First-principles data

Compound & Space group & Functional & Result \\
\hline
chalcopyrite silver gallium ditelluride & - & vdW-DF-C09 & volume of the conventional unit cell (Z = 4) 495.5 Å³; volume per atom 30.97 Å³ \\
AgCu2AsSe4 & I-42m & r2SCAN+rVV10 & volume of the unit cell 358.7 Å³; number of atoms in the cell 16 \\
Eu$_2$Ti$_2$O$_5$S$_2$ & I4/mmm, #139 & DFT (r2SCAN) & volume of the conventional unit cell 336.8 Å³; number of formula units Z 2 \\
Sc$_2$LiCu$_2$ & I4/mmm, #139 & hybrid DFT (HSE06) & cell volume (Z = 2) 177.8 Å³; volume per atom 17.78 Å³ \\